Simulation summary

1. monoclinic Mg6Zn5 in C2/m: DFT-r2SCAN colour parameter L* 92, CIE a* 0.00, CIELAB b* 1, chroma (C*_ab) 1
2. orthorhombic CsBF4 in Pnma, F monovacancy, Wyck. 4c, x/a = 0.4, y/b = 0.25, z/c = 0.84: r2SCAN with HSE06 band edges number of singly occupied orbitals in the +1 charge state 0.00, number of singly occupied orbitals in the 0 charge state 1, number of singly occupied orbitals in the -1 charge state 0.00
3. Ni2Ge in P-62m: DFT-PBEsol formation energy per atom -0.35 eV/atom; vs experiment: Ni2Ge (Pnma): formation enthalpy = -110.1 kJ/mol, or -0.3804 eV/atom
4. monoclinic Ca3Ga4Al7 in C2/m: DFT-r2SCAN unscreened Drude plasma frequency ħω_p 3.77 eV, smallest principal Drude plasma energy ħω_p 3.24 eV, first (lowest) plasmon energy 13.87 eV, plasmonic FOM (−Re ε/Im ε) at 633 nm 0.04, solar absorptance of an opaque sample 34 %, visible light transmission (VLT) through a 10 nm film 14 %